Calculated properties

DFT (r2SCAN) predicts that CaCu3O4 (Pm-3n, no. 223) has a cell volume V (16 atoms) of 170.4 Å³ and a volume per atom of 10.65 Å³.
DFT (r2SCAN) gives CaPt3As (P4/nmm, no. 129) a volume of the conventional unit cell (Z = 2) of 185.0 Å³ and a volume per atom of 18.50 Å³.